Formula; Symmetry; Case; Method; Migration barrier in all three directions by its own sites alone [eV]
InAlSb2; P-4m2; Al migration by the vacancy mechanism, charge: 3, path: the easiest that leads in all three directions; r²SCAN+rVV10 on a learned potential's paths; 2.71